First-principles data

Formula & Symmetry & Functional & Unit cell volume (8 atoms) [Å³] & Volume per atom [Å³] \\
\hline
CuGa$_3$As$_2$Se$_2$ & P$\bar{4}$m2 & PBEsol & 176.8 & 22.10 \\